DFT results

According to HSE06, B2BaO6Ru [R-3] has a calculated band gap of 1.92 eV.
At the SCAN0 level, ordered Zn0.25Cd0.75Se [P-43m] shows a calculated band gap of 2.52 eV.
At the HSE06 level, KB3H8 [Cmcm] shows a calculated band gap of 7.00 eV.
According to HSEsol, CdCu2S2SiTe2 [Fmm2] has a calculated band gap of 1.10 eV.
According to HISS, Mg2AgGaTe4 [I-42m] (+4.5% uniaxial strain along [001]) has a calculated band gap of 2.49 eV.
According to r2SCAN+rVV10, GeLa6Sb2 [Amm2] has a calculated band gap of 0.00 eV.
At the HSE06 level, Ag2F6Th [Immm] shows a calculated band gap of 4.29 eV.
At the r2SCANh level, B7ClCu16In8PbSe31 [P1] shows a calculated band gap of 1.45 eV.
At the HSE06 level, Hf2N4Zr [Cmcm] shows a calculated band gap of 0.75 eV.
At the HSEsol level, Cs2H4Ni(100) surface [I4/mmm] (9.1-Å-thick slab) shows a calculated band gap of 2.59 eV.
According to r²SCAN, Cl6GaRu [R-3] (+1.5% (0001) biaxial strain) has a calculated band gap of 0.29 eV.
At the r²SCAN level, AlAu4Mg2Y [R-3m] shows a calculated band gap of 0.00 eV.